Computed values

When PbMoF₆ [P312] is calculated with PBEsol, the largest local spin magnetic moment μ_spin is 1.677 Bohr magnetons and the energy relative to the R3̄m phase is -20.75 meV/atom.
When Al₄Se₄BrClI₂ [P1] is calculated with B3LYP, the calculated direct band gap is 3.322 eV.
We ran r²SCAN+rVV10 on C₆H₆S₅ [P2₁/c] and found that its density-of-states mass of conduction electrons is 4.5 m_e, its effective DOS Nc (T = 300 K) is 2.4e+20 per cm³, its energy separation to the next conduction band is 0.00 eV, its mh* is 3.8 m_e, its hole DOS mass mdh is 4.7 m_e and its Nv at 300 K is 2.6e+20 per cm³.
We ran r2SCAN on Eu2Sn2O7 [Fd-3m] (at 300 K) and found that its lattice heat conductivity is 7.8 W/mK, its lattice thermal conductivity without isotope scattering is 7.8 W/mK, its phonon thermal conductivity κph in grains of size 100 nm is 3.9 W/mK, its phononic thermal diffusivity is 3.1 mm²/s, its CV/V is 2.49 MJ/(m³ K) and its Cv-weighted anharmonic phonon linewidth as % of frequency is 2.0.
We ran r2SCAN on YMg₅Ag [Cmcm] (remark: metallic, and in good metals electrons carry most of the heat) and found that its K/μ is 1.98, its longitudinal sound velocity vL is 4.92 km s⁻¹, its transverse sound velocity is 2.70 km s⁻¹, its vm is 3.01 km s⁻¹, its Debye temperature is 316 K and its amorphous limit of the lattice thermal conductivity is 0.71 W/mK.
When Li₂TlIO₆ [R3] is calculated with HSE06, the calculated Eg is 2.4 eV.
We ran r2SCAN on YCo₂NiGa₄ [R3̄m] (remark: metallic, and in good metals electrons carry most of the heat) and found that its K/μ is 1.82, its longitudinal sound velocity vL is 5.07 km s⁻¹, its transverse sound velocity is 2.86 km s⁻¹, its vm is 3.18 km s⁻¹, its Debye temperature is 383 K and its amorphous limit of the lattice thermal conductivity is 0.98 W/mK.
We ran r2SCAN on a (001)-oriented surface of Ba₂NiO₄ [I4/mmm] (thickness t = 12.9 Å) and found that its average nearest-neighbor distance ⟨dNN⟩ is 2.138 Å, its vertical distance between the film's topmost and bottommost nuclei is 10.25 Å and its shortest interatomic distance is 1.869 Å.